Calculations on a (100)-oriented surface of Rb<sub>2</sub>TeO<sub>3</sub> in P2<sub>1</sub>/c (against: Si) with band alignment (HSE06, as a correction to r2SCAN+rVV10) yield an electron barrier height Φ<sub>e</sub> from Si at the most stable surface calculated with HSE06 of 4.42 eV, a HSE06 hole injection barrier from silicon at the most stable surface of -0.47 eV and a min(CBO, VBO) vs. Si (HSE06) of -0.47 eV.